In₃Al₂P₅ [R3m] was studied in PBE, where its unit-cell volume (hexagonal axes, 30 atoms) equals 724.4 Å³.
CsUZrTe₅ [Pmma] was studied in SevenNet-l3i5 (machine-learned potential), where its cell volume V equals 584.5 Å³ and its number of atoms in the cell equals 16.